r2SCAN+rVV10 gives Hf$_2$CoCuGe$_2$ (P3m1) a volume of the conventional unit cell of 92.94 Å³ and a number of formula units Z of 1.
DFT (PBE) predicts that CsTh$_2$Te$_6$ (Amm2) has a volume of the unit cell of 707.0 Å³, a number of atoms in the cell of 18 and a volume per atom of 39.28 Å³.
DFT (r2SCAN) predicts that K$_2$Hf$_3$Pd$_9$P$_7$ (P$\bar{6}$) has a unit cell volume (21 atoms) of 346.3 Å³ and a volume per atom of 16.49 Å³.
OFR2 predicts that LaNiZnAl (R3m) has a cell volume V (hexagonal axes, Z = 3) of 234.6 Å³.
DFT (PBE) predicts that HfZrN$_2$ (P4/mmm) has a unit cell volume of 47.25 Å³, a number of atoms in the cell of 4 and a volume per atom of 11.81 Å³.
DFT (PBE) predicts that Cu2ClBr (P3m1) has a volume of the unit cell of 262.8 Å³, a number of formula units Z of 3 and a volume per atom of 21.90 Å³.
revTPSS predicts that AlSb (F-43m) has a unit-cell volume of 236.1 Å³, a number of atoms in the cell of 8 and a volume per atom of 29.51 Å³.
DFT (LDA) gives Ti2CN (P-3m1) a unit cell volume of 113.1 Å³ and a number of formula units Z of 3.
r2SCAN+U gives KNiO$_2$ (P4$_1$2$_1$2) a cell volume V of 243.5 Å³ and a number of formula units Z of 4.
SevenNet-l3i5 (machine-learned potential) gives CsRbPtH$_2$ (R3m) (remark: doubtful: it relaxed to a cell whose proportions differ from the given one's by over 8%) a cell volume (hexagonal axes) of 477.2 Å³ and a number of atoms in the cell of 15.
optB88-vdW gives theta-CuAl$_2$ (I4/mcm) a cell volume (12 atoms) of 179.6 Å³.
MACE-MPA-0 (machine-learned potential) predicts that ZrNi$_2$Al (P6$_3$/mmc) has a cell volume (8 atoms) of 117.6 Å³.
DFT (LDA) predicts that LaSn$_2$O$_6$ (I$\bar{4}$2m) has a unit cell volume of 249.3 Å³, a number of formula units Z of 2 and a volume per atom of 13.85 Å³.
DFT (PBEsol) predicts that YAuTe$_2$ (R$\bar{3}$m) has a unit cell volume (hexagonal axes, 12 atoms) of 329.1 Å³.
DFT (r2SCAN) predicts that ScPt$_5$In$_2$ (I4/mmm) has a volume of the conventional unit cell (16 atoms) of 267.7 Å³.
DFT (r2SCAN) gives Mn$_2$Co$_2$Al$_7$ (C2/m) a unit-cell volume of 300.1 Å³ and a number of formula units Z of 2.
r2SCAN+D3(BJ) predicts that Ca$_6$SnO$_8$ (Fm$\bar{3}$m) has a unit cell volume (Z = 4) of 857.3 Å³.
DFT (PBE) gives NbWMo (P3m1) a unit-cell volume (Z = 1) of 49.53 Å³.
hybrid DFT (HSE06) gives NaPbLaBr$_6$ (P3) a conventional cell volume of 264.1 Å³ and a number of formula units Z of 1.
DFT (r2SCAN) gives YRh$_3$Si$_7$ (R$\bar{3}$c) a volume of the unit cell (hexagonal axes) of 992.6 Å³, a number of formula units Z of 6 and a volume per atom of 15.04 Å³.
mBEEF gives ScZnGaAl (Pmmm) a conventional cell volume of 67.81 Å³, a number of atoms in the cell of 4 and a volume per atom of 16.95 Å³.
r2SCAN+rVV10 predicts that DyBiBr6 (C2) has a unit cell volume of 555.8 Å³, a number of formula units Z of 2 and a volume per atom of 34.74 Å³.
DFT (PBEsol) predicts that Mo$_4$Rh$_8$Co$_3$Ru (Cm) has a unit cell volume (32 atoms) of 422.3 Å³.
PET-OMat-S (machine-learned potential) gives FeCo2Pt5 (Cm) a unit-cell volume of 454.5 Å³, a number of atoms in the cell of 32 and a volume per atom of 14.20 Å³.